Calculated properties

DFT (PBEsol) predicts that TaW3Mo8 [Immm] has a conventional cell volume (24 atoms) of 373.9 Å³ and a volume per atom of 15.58 Å³.
BEEF-vdW gives Pt2PbGe2 [P63/mmc] a unit cell volume (Z = 2) of 210.7 Å³.
SevenNet-l3i5 (machine-learned potential) predicts that Zn3TeSe2 [I2_12_12_1, #24] has a cell volume of 556.5 Å³ and a number of formula units Z of 4.
PET-OMat-S+D3(BJ) (machine-learned potential) predicts that GaAlS2Se [Cm, #8] has a unit cell volume of 223.2 Å³ and a number of atoms in the cell of 10.
HSE06 hybrid DFT gives Ga5AlP6 [C222] a conventional cell volume of 490.3 Å³, a number of atoms in the cell of 24 and a volume per atom of 20.43 Å³.
PET-OMat-S (machine-learned potential) predicts that dichromium tritelluride [R-3, #148] has a unit cell volume (hexagonal axes, 30 atoms) of 760.3 Å³.
r2SCAN+rVV10 predicts that 3R-indium(II) selenide has a volume of the conventional unit cell (hexagonal axes) of 353.2 Å³ and a number of atoms in the cell of 12.
r2SCAN+rVV10 gives Ba2Ni2GeP [Pnma, #62] a conventional cell volume (Z = 4) of 561.1 Å³.
r2SCAN meta-GGA predicts that VNiPt3 [C2/c] has a volume of the conventional unit cell (20 atoms) of 279.4 Å³.
SevenNet-l3i5 (machine-learned potential) predicts that SrSc2TiO6 [R32, #155] has a cell volume (hexagonal axes) of 387.6 Å³, a number of formula units Z of 3 and a volume per atom of 12.92 Å³.
r2SCAN+rVV10 gives vacancy-ordered double perovskite cesium hexabromotellurate(IV) a cell volume of 1283 Å³ and a number of formula units Z of 4.
GFN1-xTB (tight binding) predicts that α-elemental tin has a cell volume V of 275.5 Å³ and a number of atoms in the cell of 8.
DFT (PBEsol) predicts that CsInF3 [R-3, #148] has a cell volume V (hexagonal axes) of 608.8 Å³, a number of atoms in the cell of 30 and a volume per atom of 20.29 Å³.
r2SCAN meta-GGA predicts that PdAu2In2 [R-3m, #166] has a unit cell volume (hexagonal axes) of 276.0 Å³ and a number of formula units Z of 3.
PET-OMAD-S (machine-learned potential) gives MnP-type nickel monogermanide a volume of the conventional unit cell of 104.8 Å³ and a number of atoms in the cell of 8.
DFT (PBEsol) gives HfSnSi2O8 [I-4m2, #119] a volume of the unit cell (24 atoms) of 257.3 Å³.
r2SCAN meta-GGA predicts that CaLaO(BO3) [P-6m2, #187] has a unit cell volume (Z = 1) of 102.1 Å³.
DFT (PBEsol) gives Na2HgSnCl6 [R3, #146] a cell volume (hexagonal axes) of 788.5 Å³ and a number of atoms in the cell of 30.
BEEF-vdW predicts that RhCoAl2 [Fm-3m, #225] has a cell volume (16 atoms) of 203.4 Å³ and a volume per atom of 12.71 Å³.
r2SCAN meta-GGA gives La2Ni3IrSi4 [P4mm] a volume of the unit cell of 165.9 Å³, a number of atoms in the cell of 10 and a volume per atom of 16.59 Å³.
r2SCAN+D4 gives As2PoSe2 [R-3m, #166] a unit cell volume (hexagonal axes, Z = 3) of 395.4 Å³.
HSE06 hybrid DFT predicts that KLiS [P6_3/mmc, #194] has a volume of the unit cell of 136.8 Å³ and a number of formula units Z of 2.
DFT (PBEsol) predicts that Ti3SiRu4 [Im-3m, #229] has a cell volume (Z = 2) of 217.0 Å³ and a volume per atom of 13.57 Å³.
r2SCAN+U gives CsNi2F6 [Fd-3m] a unit cell volume (Z = 8) of 1048 Å³.